DFT results

When As₂InTl [P4/mmm] is calculated with PBE, the unit-cell volume is 105.6 Å³ and the number of atoms in the cell is 4.
We ran r2SCAN on LaPdCuSn2 [P21/m] and found that its volume of the unit cell (10 atoms) is 221.2 Å³ and its volume per atom is 22.12 Å³.
We ran PET-MAD-S 1.6 (machine-learned potential) on C₂Ge₃Sn₃ [R3m] and found that its conventional cell volume (hexagonal axes) is 467.8 Å³ and its number of formula units Z is 3.
When AgBiF₄ [P4/mmm] is calculated with PET-MAD-S 1.6 (machine-learned potential), the cell volume is 91.04 Å³ and the number of atoms in the cell is 6.
When rock-salt BrNa [Fm3̄m] is calculated with SCAN, the unit-cell volume is 208.2 Å³, the number of atoms in the cell is 8 and the volume per atom is 26.02 Å³.
We ran r2SCAN+rVV10 on NaUVO6 [Cmcm] and found that its cell volume V is 1167 Å³ and its number of atoms in the cell is 72.
We ran r2SCAN on B₂Rh₅SiY₂ [P4/mbm] and found that its cell volume (Z = 2) is 277.6 Å³.
We ran r2SCAN on HfS₂Sr [P6₃/mmc] and found that its unit-cell volume is 169.2 Å³, its number of atoms in the cell is 8 and its volume per atom is 21.15 Å³.
We ran PBEsol on H₆Li₃Re [Fm3̄m] and found that its cell volume is 347.9 Å³ and its number of atoms in the cell is 40.
We ran PBE+D3(BJ) on hexagonal Na₃Sb and found that its volume of the conventional unit cell (Z = 2) is 228.7 Å³.
When AgBr₅ClCs₂Si [I4mm] is calculated with HSE06 (remark: doubtful: this method may have relaxed the cell to another structure than the given one), the volume of the unit cell (20 atoms) is 646.8 Å³.
When Ca₂O₆VW [I4/m] is calculated with r2SCAN+U, the cell volume is 232.4 Å³ and the number of formula units Z is 2.
We ran r2SCAN+rVV10 on BaBiSr [P4/nmm] and found that its unit cell volume (6 atoms) is 251.3 Å³.
We ran PBEsol on CaCd5 [P6/mmm] and found that its conventional cell volume is 139.4 Å³ and its number of atoms in the cell is 6.
When RuTa₄TiW₄ [P1̄] is calculated with PBEsol, the cell volume V is 161.3 Å³ and the number of formula units Z is 1.
When B4PAs2Sb [R3m] is calculated with LDA, the unit cell volume (hexagonal axes) is 334.0 Å³ and the number of atoms in the cell is 24.
We ran PBE on AsBr₆Cs₂Tl [Fm3̄m] and found that its volume of the conventional unit cell is 1583 Å³ and its number of formula units Z is 4.
We ran r2SCAN on Ca₄H₁₂Rh [Im3̄m] and found that its volume of the conventional unit cell is 350.2 Å³ and its number of atoms in the cell is 34.
We ran PBE on AlCuSSe [Pnma] and found that its volume of the unit cell (16 atoms) is 374.9 Å³.
When VAs2O6 [P21] is calculated with r2SCAN+U, the conventional cell volume (Z = 4) is 481.3 Å³.
When L12 TiPt3 [Pm-3m] is calculated with PBEsol, the cell volume (Z = 1) is 59.28 Å³.
We ran PBEsol on cubic Laves phase Co₂Ti and found that its conventional cell volume (Z = 8) is 281.4 Å³.
We ran PBEsol on CdSe₂Sn₂Te [Imm2] and found that its unit cell volume (Z = 2) is 319.9 Å³.
We ran r2SCAN on Ni₃SiW₂ [Amm2] and found that its cell volume (Z = 4) is 288.5 Å³.
When F₂Pb₂Se [P3̄m1] is calculated with r2SCAN+rVV10, the unit cell volume is 109.2 Å³ and the number of formula units Z is 1.
When Cd2Hg3Te5 [I-4m2] is calculated with Stillinger-Weber (force field), the unit cell volume is 676.2 Å³ and the number of formula units Z is 2.
When monoclinic La₂O₇Ti₂ is calculated with r2SCAN, the unit cell volume (Z = 4) is 560.0 Å³.
We ran PBEsol on NaAgCrO4 [I-4] and found that its unit cell volume (14 atoms) is 238.5 Å³.
We ran r2SCAN on AlMn₃V₂ [Cmmm] and found that its unit-cell volume (Z = 2) is 164.2 Å³.
When NbO₄Ti [Cmmm] is calculated with PBEsol, the volume of the conventional unit cell (12 atoms) is 132.2 Å³.
We ran HSE06 on tetragonal O₃W [P4/nmm] and found that its conventional cell volume is 111.0 Å³ and its number of formula units Z is 2.
When AgCuHgSnTe4 [I-4] is calculated with SevenNet-0 (machine-learned potential), the conventional cell volume (Z = 2) is 527.7 Å³ and the volume per atom is 32.98 Å³.